{"formula": "YBaNaCl6", "sg": "P-31c, #163", "xc": "r2SCAN+rVV10", "effective mass of electrons [m_e]": 3.90}
{"formula": "HgRbCsCl4", "sg": "P21/m, #11", "xc": "r2SCAN+rVV10", "effective mass of electrons [m_e]": 0.62}
{"formula": "TiCuAgTe3", "sg": "C2/m, #12", "xc": "r2SCAN+rVV10", "effective mass of electrons [m_e]": 1.10}
{"formula": "LiHTe", "sg": "Pmc21, #26", "case": "+2.25% biaxial strain in the (100) plane, other dimensions held", "xc": "LAK", "remark": "doubtful", "effective mass of electrons [m_e]": 0.55}